First-principles data

InGa₂P₂As (I4̄m2) (at 1 GPa) was studied in r2SCAN, where its volume equals 22.5 Å3/atom.
Within r2SCAN, Ru2B3 (P63/mmc) (at 300 K) is found to have a cubic force at classical thermal amplitudes (% of harmonic) of 13, a four-phonon scattering as a percentage of all scattering of heat-carrying phonons of 2 and a tunnelling contribution as a percentage of thermal conductivity of 0.00.
The F_O defect in coesite (SiO₂) (site 8f at 0.21 0.46 0.98, in the growth that favours it most) was studied in r2SCAN with HSE06 band edges, where its defect formation energy at mid-gap equals 1.09 eV.
SmLa₂O₄Cl (P4/mmm) was studied in SOGGA, where its calculated band gap E_g equals 0.00 eV.